Computed values

Crystal & Symmetry & Functional & Unit cell volume (hexagonal axes, 42 atoms) [Å³] \\
\hline
rhombohedral W$_{2}$CuLi$_{3}$O$_{8}$ & R$\bar{3}$m & r2SCAN meta-GGA & 460.3 \\